First-principles data

MgCd₃Zn₂S₆ (space group P3m1, No. 156) | PET-OMat-S+D3(BJ) (machine-learned potential) | volume of the unit cell (12 atoms) 272.6 Å³
KThCuS₃ (space group Cmcm, No. 63) | DFT-PBEsol | volume of the unit cell (Z = 4) 582.2 Å³
SrCuAsF (space group P4/nmm) | DFT-r2SCAN | volume of the unit cell 145.0 Å³ | number of atoms in the cell 8
Nb₂MnFe (space group P4/mmm, No. 123) | PET-OMat-S (machine-learned potential) | volume of the unit cell (4 atoms) 58.00 Å³ | volume per atom 14.50 Å³
LiAlHO (space group P3) | r2SCAN+rVV10 | volume of the unit cell (72 atoms) 655.9 Å³
HgC₄N₂H₁₄Cl₄ (space group P2₁/c, No. 14) | r2SCAN+D4 | volume of the unit cell (50 atoms) 544.0 Å³
Li2NbBiO6 (space group R-3) | DFT-PBEsol | volume of the unit cell (hexagonal axes, 30 atoms) 336.1 Å³ | volume per atom 11.20 Å³
Cs₂KIrBr₆ (space group Fm3̄m, No. 225) | DFT-r2SCAN | volume of the unit cell 1410 Å³ | number of atoms in the cell 40
molybdenum dihydride (MoH₂) (space group P6₃mc, No. 186) | DFT-r2SCAN | volume of the unit cell (6 atoms) 41.52 Å³
TaNbSi (space group Fmmm) | DFT-PBEsol | volume of the unit cell 381.7 Å³ | number of formula units Z 8
tetragonal Na₂ZnSnS₄ | PBE0 | volume of the unit cell 399.0 Å³ | number of atoms in the cell 16
Co₄Ti₃Ni (space group Im3̄m, No. 229) | EAM (force field) | volume of the unit cell 214.6 Å³ | number of atoms in the cell 16
TlTa2Se4 (space group Imm2) | DFT-r2SCAN | volume of the unit cell 357.0 Å³ | number of atoms in the cell 14 | volume per atom 25.50 Å³
Zr2IClBr4 (space group Pm) | r2SCAN+D3(BJ) | volume of the unit cell 258.5 Å³ | number of formula units Z 1 | volume per atom 32.31 Å³
Cd₂PtTe₂Br₄ (space group R3̄m, No. 166) | vdW-DF3-opt2 | volume of the unit cell (hexagonal axes, 27 atoms) 767.3 Å³
niobium pentoxide (Nb₂O₅) (space group C2/m, No. 12) | DFT-PBEsol | volume of the unit cell 245.7 Å³ | number of formula units Z 2